Calculated properties

When AgPO3 in I4122 is calculated with PBE, the unit cell volume (Z = 8) is 1278 Å³.
We ran MACE-MPA-0 (machine-learned potential) on TiV2Mn in Immm, #71 and found that its unit cell volume is 107.4 Å³, its number of atoms in the cell is 8 and its volume per atom is 13.42 Å³.